BaCoRhGe₂ in No. 119 by DFT (r2SCAN) -> conventional cell volume (Z = 2) 205.8 Å³, volume per atom 20.58 Å³
In₃AlAs₄ in No. 25 by DFT (r2SCAN) -> conventional cell volume (8 atoms) 215.4 Å³, volume per atom 26.93 Å³
C₅H₃I₂N in No. 42 by DFT (LDA) -> conventional cell volume (44 atoms) 650.1 Å³
ScInGaAlS6 in R3 by PET-OMAD-S+D3(BJ) (machine-learned potential) -> conventional cell volume (hexagonal axes) 564.5 Å³, number of atoms in the cell 30
lanthanum tantalate (LaTaO₄) in No. 13 by PET-OMAD-S (machine-learned potential) -> conventional cell volume 169.5 Å³, number of formula units Z 2
NbWB₂ in No. 38 by MACE-MPA-0 (machine-learned potential) -> conventional cell volume (8 atoms) 87.64 Å³
Co3PtPd2 in C2/m by DFT (r2SCAN) -> conventional cell volume 158.3 Å³, number of atoms in the cell 12, volume per atom 13.19 Å³
Y₂MnIr₃ in No. 166 by DFT (r2SCAN) -> conventional cell volume (hexagonal axes) 319.5 Å³, number of formula units Z 3
LaMg₃H₈ in No. 221 by DFT (r2SCAN) -> conventional cell volume 127.0 Å³, number of formula units Z 1, volume per atom 10.58 Å³
Be2SnSiP4 in I-4 by DFT-PBEsol -> conventional cell volume 287.1 Å³, number of formula units Z 2
ZnIn2SiN4 in I-42m by PBE0 -> conventional cell volume (16 atoms) 203.0 Å³
zinc silicon nitride (ZnSiN₂) in No. 187 by DFT (LDA) -> conventional cell volume 43.85 Å³, number of formula units Z 1
Rb₂AgCoCl₆ in No. 164 by WC -> conventional cell volume (Z = 1) 265.1 Å³, volume per atom 26.51 Å³
VNi₁₂Sn₃ in No. 123 by DFT (r2SCAN) -> conventional cell volume (Z = 1) 193.8 Å³
Hf₃W₂N₅ in No. 166 by DFT-PBEsol -> conventional cell volume (hexagonal axes, 30 atoms) 322.1 Å³
BaMnSb2 in I4/mmm by DFT-PBEsol -> conventional cell volume 484.3 Å³, number of atoms in the cell 16, volume per atom 30.27 Å³
CsSc₂Zr₅N₈ in No. 187 by r2SCAN+rVV10 -> conventional cell volume 209.3 Å³, number of atoms in the cell 16
C9H13ClN2O5 in P-1 by r2SCAN+rVV10 -> conventional cell volume 542.4 Å³, number of formula units Z 2
Ba₂Pb in No. 12 by hybrid DFT (HSE06) -> conventional cell volume (24 atoms) 1051 Å³
Cd₂STe in No. 115 by Stillinger-Weber (force field) -> conventional cell volume (4 atoms) 116.5 Å³
WMo in No. 166 by DFT-PBEsol -> conventional cell volume (hexagonal axes) 95.70 Å³, number of atoms in the cell 6
Zr3TlC2 in P63/mmc by DFT (r2SCAN) -> conventional cell volume (12 atoms) 200.8 Å³
LaNi in No. 63 by DFT-PBE -> conventional cell volume (8 atoms) 184.5 Å³, volume per atom 23.06 Å³
sphalerite-type cadmium telluride by PET-OMat-S (machine-learned potential) -> conventional cell volume (8 atoms) 291.0 Å³